First-principles data

calcium zinc oxysulfide (No. 186), V(Ca) defect, optimal growth conditions for forming the defect | r2SCAN with HSE06 band edges | defect formation energy at the valence band maximum (q = +4): 0.10 eV | defect formation energy at the valence band maximum (q = +3): 1.65 eV | defect formation energy at the valence band maximum (q = +2): 2.26 eV | defect formation energy at the valence band maximum (q = 0): 5.03 eV | defect formation energy at the valence band maximum (q = -1): 5.15 eV | defect formation energy at the valence band maximum (q = -2): 6.46 eV
TaW3 (No. 71), (100) biaxial strain, ε = -3% | WC | electronic density of states near the Fermi level (within about 0.2 eV): 0.394 states/eV per atom | mean magnitude of the group velocity on the Fermi surface: 7.995 10⁵ m/s
V8Cr2Ir (C2/m) | r2SCAN meta-GGA | 3d orbital population per V atom (occupied states): 4.0 | normalized first moment of the occupied V 3d projected density of states about E_F: -1.59 eV | 3d orbital population per Cr atom (occupied states): 5.3 | normalized first moment of the occupied Cr 3d projected density of states about E_F: -1.59 eV | 5d orbital population per Ir atom (occupied states): 7.8 | normalized first moment of the occupied Ir 5d projected density of states about E_F: -4.09 eV
Ac3O3Tl (No. 12) | r2SCAN+rVV10 | partial DOS of Tl 6s states at E_F per eV and Tl atom: 0.014 | partial DOS of Tl 6p states at E_F per eV and Tl atom: 0.68 | partial DOS of Ac 6d states at E_F per eV and Ac atom: 0.17 | partial DOS of Ac 5f states at E_F per eV and Ac atom: 0.048 | partial DOS of O 2p states at E_F per eV and O atom: 0.039